DFT results

MACE-MPA-0 (machine-learned potential) gives K2AgIrCl6 (space group P-3m1) (under uniaxial strain of +1% in the [1-100] direction, other dimensions fixed) a lowest zone-center optical phonon frequency (negative if imaginary) of -33.00 cm^-1.